DFT results

MgZnO2 (Pmc21); r2SCAN; NLO coefficient d_powder: 2.55 pm/V; max. d_SHG (all polarizations parallel): 5.85 pm/V; nonlinear optical Miller delta δM: 0.187 pm/V
K2AgAs (Cmcm); r²SCAN+rVV10; NLO coefficient d_powder: 0.00 pm/V; max. d_SHG (all polarizations parallel): 0.00 pm/V
Pb3Zr2TiO9 (Cm); r2SCAN; NLO coefficient d_powder: 6.11 pm/V; max. d_SHG (all polarizations parallel): 10.4 pm/V; nonlinear optical Miller delta δM: 0.061 pm/V
tetragonal Ag₂AlAsSe₄ (I-4, no. 82); r2SCAN; NLO coefficient d_powder: 46.8 pm/V; max. d_SHG (all polarizations parallel): 64.0 pm/V; nonlinear optical Miller delta δM: 0.092 pm/V